Co4Ni4Rh [I4/mmm] was studied in r²SCAN+SOC, where its spin magnetisation equals 1.30 T.